{"compound": "Co23Rh24CdAs24", "space_group": "Pm", "method": "r²SCAN", "remark": "the magnetic order is undecided", "net moment [μB per formula unit]": 16.86}